DFT-PBE run on NiCrAs [P-62m] finished: unit-cell volume = 121.2 Å³, number of formula units Z = 3, volume per atom = 13.47 Å³
PW91 run on Rh3Te8 [R-3] finished: unit cell volume (hexagonal axes, Z = 3) = 838.4 Å³
DFT-PBEsol run on HgCs₂Te₂ [Ibam] finished: cell volume = 892.8 Å³, number of formula units Z = 4
r²SCAN+rVV10 run on PdTeO₃ [P2₁/m] finished: unit cell volume = 151.3 Å³, number of atoms in the cell = 10, volume per atom = 15.13 Å³
r²SCAN+U run on RhNi₁₅Si₈O₃₂ [P-1] finished: unit-cell volume (56 atoms) = 528.1 Å³, volume per atom = 9.430 Å³
PET-OMat-S (machine-learned potential) run on CuLi₂P [F-43m] finished: unit cell volume = 192.4 Å³, number of formula units Z = 4
DFT-HSE06 run on RhCa₂F₈ [C2/m] finished: cell volume (22 atoms) = 300.3 Å³, volume per atom = 13.65 Å³
rigid-ion Morse (force field) run on Zr₂SrBaO₆ [Pmm2] (remark: doubtful) finished: unit cell volume (10 atoms) = 145.8 Å³, volume per atom = 14.58 Å³
DFT-PBE run on NbTa₃TiC₅ [R3m] finished: conventional cell volume (hexagonal axes) = 331.3 Å³, number of formula units Z = 3, volume per atom = 11.04 Å³
DFT-r2SCAN run on Al₄Ni₂CoZr [P4/mmm] finished: cell volume = 108.7 Å³, number of formula units Z = 1
PBE+D3(BJ) run on ScB7N8 [Imm2] finished: volume of the unit cell = 308.5 Å³, number of formula units Z = 2, volume per atom = 9.639 Å³
DFT-r2SCAN run on Al₂NbTi₃C₂ [P3m1] finished: unit cell volume = 112.1 Å³, number of formula units Z = 1